With r²SCAN+rVV10, we obtain for KBiPd$_2$O$_4$ (P4/mmm) a unit-cell volume of 113.0 Å³ and a number of atoms in the cell of 8.
Calculations on MgInBr$_3$ (Pnma) with DFT-HSE06 yield a conventional cell volume (20 atoms) of 610.5 Å³.
With DFT-PBE, we obtain for Ba2TiRuO6 (Fm-3m) a cell volume of 520.4 Å³ and a number of atoms in the cell of 40.
Calculations on CsKBi$_2$O$_4$ (C2) with DFT-PBEsol yield a unit cell volume of 350.2 Å³ and a number of formula units Z of 2.
With DFT-HSE06, we obtain for CoPd5Cu6Sn4 (Fmmm) (remark: doubtful) a unit cell volume of 967.2 Å³ and a number of formula units Z of 4.
With r²SCAN+rVV10, we obtain for RbNaTeO$_3$ (P2$_1$/c) a cell volume (Z = 4) of 428.4 Å³.
Calculations on Rh$_3$P (Pnma) with DFT-r2SCAN yield a unit-cell volume (16 atoms) of 215.5 Å³ and a volume per atom of 13.47 Å³.
With DFT-r2SCAN, we obtain for Fe$_2$GaSi (P4/mmm) a conventional cell volume (Z = 1) of 43.48 Å³ and a volume per atom of 10.87 Å³.